First-principles data

DD-RSH-CAM gives the V$_{Ag}$ defect in Ag$_{2}$Ga$_{2}$TeSe$_{3}$ (C2) a transition level ε(0/-) measured from the VBM of 0.04 eV and a transition level ε(0/-) measured down from the CBM of 1.72 eV.

r2SCAN meta-GGA gives Mg$_{4}$RhAg (P4/mmm) a lowest optical-branch frequency at the BZ center (negative for an imaginary mode) of 65.73 cm-1.

r2SCAN meta-GGA predicts that CsAc$_{3}$F$_{10}$ (Fm$\bar{3}$m) has an average phonon frequency of the Cs atoms of 50 cm-1, an average phonon frequency of the Ac atoms of 110 cm-1 and an average phonon frequency of the F atoms of 223 cm-1.

r2SCAN meta-GGA predicts that Ba5Ga6O14 (Cmc21) has an ω$_{LO}$,max of 755 cm-1.

r2SCAN meta-GGA predicts that PdPtCu$_{2}$ (R3m) has a resistivity–mean free path product along the worst axis of 15.8 ×10⁻¹⁶ Ω m².

HSE06 hybrid DFT predicts that LaNi2Ge2 (I4/mmm) has a lowest optical-branch frequency at the BZ center (negative for an imaginary mode) of 38.01 cm-1.

r2SCAN meta-GGA predicts that LaAu$_{2}$InSi (P4/nmm) has an E$_{f}$ of -0.7 eV/atom.

r²SCAN+rVV10 gives CdSe(0001)B [P6$_{3}$mc] covered by LuIr$_{2}$(111) [Fd$\bar{3}$m], fit 2 a shortest nearest-neighbour distance across the interface of 2.58 angstrom and an interface dipole of -1.08 eV.

r2SCAN meta-GGA predicts that Ba2La(CO3)3F (P21/m) (at 300 K) has an upper cut-off frequency enclosing 50% of the integrated spectral thermal conductivity κ(ω) of 50 cm-1.

DFT-LDA predicts that cubic perovskite CaTiO$_{3}$ has a lowest optical-branch frequency at the BZ center (negative for an imaginary mode) of -144.1 cm-1.

r²SCAN+rVV10 gives the (100) surface of CoTaTe3 (P21/m) a surface formation energy of 0.2 J/m2.

r2SCAN meta-GGA gives CaRh$_{2}$Ge$_{2}$ (I4/mmm) a mean net atomic charge of Ca from Bader analysis of 1.43 e, a mean net atomic charge of Rh from Bader analysis of -0.64 e and a mean net atomic charge of Ge from Bader analysis of -0.08 e.

r2SCAN meta-GGA gives Sc$_{12}$Cu$_{6}$In (Im$\bar{3}$) a DOS(E$_{F}$) of 0.45 per eV per atom.

r²SCAN+U+rVV10 shifted to the HSE06 gap predicts that Rb$_{3}$Mn$_{2}$I$_{2}$Cl$_{5}$ (I4/mmm) has a photon energy at which the direct absorption coefficient reaches 1 μm⁻¹ of 4.89 eV, a computed blueshift of the absorption onset from the bandgap of 0.10 eV, a photon energy at which the direct absorption coefficient reaches 10 μm⁻¹ of 5.05 eV, a direct contribution to the absorption coefficient at 589 nm of 0.00 per μm and an ideal solar cell efficiency η (thickness L = 0.5 μm, direct absorption) of 0.0 %.

r²SCAN+rVV10 with HSE06 band edges predicts that Zn$_{2}$SnO$_{4}$(001) [Imma] [spinel (100)]/CuAlTe$_{2}$(001) [I$\bar{4}$2d] has a valence band offset (film relative to the substrate) of -2.81 eV and a conduction band offset (film relative to the substrate) of -2.11 eV.

r²SCAN+rVV10 predicts that Y4Te3 (I-43d) has a small-sphere absorption in water over the 400–700 nm range of 28 μm²/μm³ and a small-sphere absorption in water over the 700–1350 nm range of 6.4 μm²/μm³.

r2SCAN meta-GGA gives La$_{2}$Ni$_{3}$Al$_{9}$ (C2/c) a Fermi-level DOS projected onto La 5d orbitals (per eV per La atom) of 0.89, a Fermi-level DOS projected onto La 4f orbitals (per eV per La atom) of 0.076, a Fermi-level DOS projected onto Ni 3d orbitals (per eV per Ni atom) of 0.49 and a Fermi-level DOS projected onto Al 3p orbitals (per eV per Al atom) of 0.18.

r2SCAN meta-GGA gives V$_{2}$MoIn (P4/mmm) an electric field gradient (EFG) V$_{zz}$ at vanadium nuclei of -0.57 ×10²¹ V/m², a η$_{Q}$(V) of 0.00, a magnitude of e²qQ/h at the V site of 0.716 MHz, a max. NQR freq. (V) of 0.153 MHz, an electric field gradient (EFG) V$_{zz}$ at molybdenum nuclei of 10.8 ×10²¹ V/m² and a η$_{Q}$(Mo) of 0.00.

PET-OMAD-S (machine-learned potential) predicts that Nb$_{2}$PdSi$_{2}$ (Immm) has a K$_{0}$ of 181 GPa.

r²SCAN+rVV10 predicts that YOF(01$\bar{1}$2) [R$\bar{3}$m] covered by LaNbO$_{4}$(22$\bar{1}$) [C2/c], fit 2 has a work of separation of 1.94 J/m2, a shortest nearest-neighbour distance across the interface of 2.27 angstrom and an interface dipole of 0.439 eV.

r²SCAN+rVV10 gives the (11$\bar{2}$4) facet of Ba$_{3}$(BO$_{3}$)P (P6$_{3}$/mmc) a surface formation energy of 0.8 J/m2.

r2SCAN meta-GGA predicts that Sc$_{4}$W$_{2}$In$_{3}$C$_{3}$ (C2/c) has a C46 of -2.0 GPa.

r²SCAN+rVV10 predicts that KLiGeCl$_{6}$ (F$\bar{4}$3m) has a m$_{e}$* of 0.44 m_0.

HSE06 hybrid DFT predicts that MgCdHgZnO$_{4}$ (Cm) has a computed energy band gap of 1.1 eV.